DFT results

At the a dielectric-dependent hybrid+SOC level, PbZrO3/LaAl0.5Y0.5O3 on LaAl0.5Y0.5O3(001) shows a hole barrier from the first layer into the second of 0.891 eV, a calculated first layer's gap of 3.314 eV and a calculated second layer's gap of 6.715 eV.